Computed values

With PET-OMAD-S (machine-learned potential), we obtain for orthorhombic Ag2GeSbS4 [Pmn21, orthorhombic] a B0 of 43 GPa.